At the r2SCAN level, AgCrTiS4 (I212121) (at 300 K) shows a cubic forces at classical thermal displacements percent of harmonic of 19, a four phonon percent of heat carrying phonons scattering of 13 and a tunnelling percent of conductivity of 13. At the r2SCAN level, yttrium pentaphosphate (YP5O14) (C2/c) (at 600 K) shows a cubic forces at classical thermal displacements percent of harmonic of 18, a four phonon percent of heat carrying phonons scattering of 34 and a tunnelling percent of conductivity of 66.